DFT results

[PET-OMat-S (machine-learned potential)] intermetallic MgSnBi2 [R3m]: volume of the unit cell (hexagonal axes) = 404.6 Å³, number of formula units Z = 3
[r2SCAN+SOC] thallium ytterbium bromide TlYbBr3 [Pm-3m]: cell volume V (5 atoms) = 172.9 Å³
[r²SCAN] Cu4ICl3 [P-43m]: unit cell volume = 169.1 Å³, number of formula units Z = 1
[PET-OMat-S (machine-learned potential)] Ta2Nb7 [C2/m]: unit cell volume = 329.4 Å³, number of atoms in the cell = 18